* BaTiS$_{3}$ (barium titanium sulfide) (#36): r2SCAN meta-GGA upper bound on the polar well depth 9.9 meV atom⁻¹, energy of the nonpolar reference structure relative to the polar phase 9.9 meV atom⁻¹